## D03 Ti3Nb
r2SCAN, from the Fermi surface results
mean free-carrier plasma frequency ωpl: 3.85 eV

## mercury indium telluride HgIn6Te4 (P-1)
r2SCAN+rVV10, from the Fermi surface results
mean free-carrier plasma frequency ωpl: 3.62 eV

## C2 Ge1 Hf3 (P63/mmc)
r2SCAN, from the Fermi surface results
mean free-carrier plasma frequency ωpl: 4.93 eV

## platinum germanide Pt2Ge3 (Pnma)
r2SCAN+rVV10, from the Fermi surface results
mean free-carrier plasma frequency ωpl: 3.89 eV

## titanium ruthenium silicide Ti3Ru4Si (R-3m)
r2SCAN, from the Fermi surface results
mean free-carrier plasma frequency ωpl: 0.62 eV

## HfNi3 (P63/mmc)
r2SCAN, from the Fermi surface results
mean free-carrier plasma frequency ωpl: 2.46 eV

## Sc3S4 (Cmmm)
r2SCAN, from the Fermi surface results
mean free-carrier plasma frequency ωpl: 3.70 eV

## magnesium rhenium carbide MgReC2 (P63/mmc)
r2SCAN, from the Fermi surface results
mean free-carrier plasma frequency ωpl: 4.07 eV